Simulation summary

tetragonal Mn$_2$La$_2$O$_3$S$_2$ (No. 139) / r2SCAN with spin-orbit coupling in second variation / orbital contribution μ$_L$ to the moment of the most magnetic atom in r²SCAN: -0.001 Bohr magnetons